Computed values

When zinc-blende InSb (F$\bar{4}$3m) is calculated with PBE+D3(BJ), the cell volume V is 278.2 Å³ and the number of atoms in the cell is 8.
We ran GGA-PBEsol on orthorhombic tungsten oxide WO$_2$ (Pbcn) and found that its cell volume V (12 atoms) is 130.7 Å³.
We ran GGA-PBEsol on beta-berlinite (AlPO$_4$) and found that its cell volume V is 258.8 Å³ and its number of atoms in the cell is 18.
When hexagonal SbSiI$_7$ (P6$_3$) is calculated with r2SCAN+rVV10, the cell volume V (Z = 2) is 773.3 Å³.
We ran r2SCAN+U on orthorhombic cobalt manganese oxide CoMn$_2$O$_4$ (Fddd) and found that its cell volume V (Z = 8) is 610.4 Å³.
We ran r2SCAN+rVV10 on CsCd4As3 (P4/mmm) and found that its cell volume V (Z = 1) is 218.2 Å³.
We ran WC on CaAuBi (P63/mmc) and found that its cell volume V is 159.4 Å³ and its number of formula units Z is 2.
We ran r2SCAN+SOC on rhombohedral LaY$_4$Al$_2$ intermetallic (R$\bar{3}$m) and found that its cell volume V (hexagonal axes, Z = 3) is 597.5 Å³.